Computed values

HgCdSBr (Cmmm) | LDA | unit cell volume 806.7 Å³ | number of atoms in the cell 32
Be6Al4Si8C11N4 (Cm) | r2SCAN+rVV10 | unit cell volume 620.4 Å³ | number of formula units Z 2
monoclinic GaAlSSe2 (Cc) | LDA | unit cell volume (20 atoms) 453.9 Å³
monoclinic strontium magnesium manganese fluoride Sr2MgMn2F10 (C2/m) | PBE+U | unit cell volume (Z = 4) 832.8 Å³
hexagonal W (P6/mmm) | HSE | unit cell volume 48.65 Å³ | number of atoms in the cell 3 | volume per atom 16.22 Å³
orthorhombic aluminum vanadium oxide AlVO4 (Cmcm) | r²SCAN | unit cell volume (Z = 4) 258.4 Å³
cubic TiNiZnIn intermetallic (F-43m) | WC | unit cell volume 237.2 Å³ | number of formula units Z 4
monoclinic Al3O4F (Cc) | r²SCAN | unit cell volume (32 atoms) 286.1 Å³
NaGaBr4 (Cmcm) | MACE-MPA-0+D3(BJ) (machine-learned potential) | unit cell volume 824.8 Å³ | number of formula units Z 4 | volume per atom 34.37 Å³
rhombohedral cesium sodium rhodium chloride CsNa2RhCl6 (R-3) | r²SCAN | unit cell volume (hexagonal axes, 30 atoms) 929.3 Å³
tetragonal ReTeSeCl4 (I-4) | r2SCAN+rVV10 | unit cell volume (56 atoms) 1548 Å³ | volume per atom 27.65 Å³
orthorhombic Ag2NiSn intermetallic (Pmmn) | GGA-PBEsol | unit cell volume 129.1 Å³ | number of formula units Z 2
Sb3AlAs4 (Pmm2) | MACE-MPA-0 (machine-learned potential) | unit cell volume (8 atoms) 208.4 Å³
hexagonal molybdenum phosphide MoP (P63/mmc) | LDA | unit cell volume 55.89 Å³ | number of formula units Z 2
B4PN3 (P-43m) | RPBE | unit cell volume (8 atoms) 59.65 Å³
orthorhombic titanium vanadium germanide Ti4V2Ge5 (Ibam) | GGA-PBEsol | unit cell volume 650.0 Å³ | number of formula units Z 4
trigonal cesium lithium copper fluoride Cs2LiCuF6 (P-3m1) | r²SCAN | unit cell volume 167.2 Å³ | number of formula units Z 1
monoclinic In4NSb2As (Pm) | r²SCAN | unit cell volume (8 atoms) 219.6 Å³ | volume per atom 27.45 Å³
rhombohedral cerium osmium silicide Ce2Os3Si (R-3m) | r²SCAN | unit cell volume (hexagonal axes) 316.8 Å³ | number of formula units Z 3
monoclinic Cd4MgHgSe5Te (Cm) | r2SCAN+D3(BJ) | unit cell volume (Z = 2) 698.9 Å³
monoclinic magnesium zinc cadmium oxide Mg2Zn2CdO5 (Cm) | MACE-MPA-0 (machine-learned potential) | unit cell volume 262.1 Å³ | number of atoms in the cell 20
Ba3FeTa2O9 (P-3m1) | r2SCAN+U | unit cell volume (15 atoms) 207.9 Å³
triclinic copper molybdenum oxide Cu3MoO6 (P-1) | r²SCAN | unit cell volume 238.4 Å³ | number of atoms in the cell 20
hexagonal AgCu2 intermetallic (P63/mmc) | optB88-vdW | unit cell volume (6 atoms) 84.61 Å³ | volume per atom 14.10 Å³
hexagonal tantalum aluminum boride Ta3AlB8 (P6/mmm) | MACE-MPA-0 (machine-learned potential) | unit cell volume 109.3 Å³ | number of formula units Z 1 | volume per atom 9.105 Å³
rhombohedral Al2PAs (R3m) | r²SCAN | unit cell volume (hexagonal axes) 259.7 Å³ | number of formula units Z 3
rhombohedral CoIrGe2Si2 (R-3m) | rev-vdW-DF2 | unit cell volume (hexagonal axes) 273.1 Å³ | number of atoms in the cell 18
monoclinic BiCdO2Cl (P21/m) | SCAN | unit cell volume 188.7 Å³ | number of atoms in the cell 10 | volume per atom 18.87 Å³
orthorhombic strontium cadmium silicide Sr2CdSi (Amm2) | r2SCAN-L | unit cell volume (8 atoms) 253.1 Å³
Sr4GaSn3 (Amm2) | r²SCAN | unit cell volume (16 atoms) 543.2 Å³
Tl(BF4)F2 (P21/c) | r2SCAN+rVV10 | unit cell volume (Z = 4) 394.9 Å³
HfV2O6 (P-3m1) | GGA-PBE | unit cell volume 87.62 Å³ | number of formula units Z 1 | volume per atom 9.735 Å³